- PrNi2Bi2 (P4/nmm): r2SCAN meta-GGA (remark: 4f levels left out) energy above the ground-state hull 117 meV per atom, density of states at the Fermi energy 0.43 per eV per atom, band-structure Sommerfeld coefficient γ_band 5.05 mJ/(mol K²), ρ 10.33 g/cm^3, formation energy per atom including spin-orbit coupling -0.327 eV atom⁻¹